Computed values

Crystal & Symmetry & Method & Formation energy [eV/atom] \\
\hline
Au1 Ba2 Ir1 Zn6 & Fm-3m & r²SCAN & -0.35 \\
Ca6La2Mn7CrO24 & P-1 & r2SCAN+U & -2.69 \\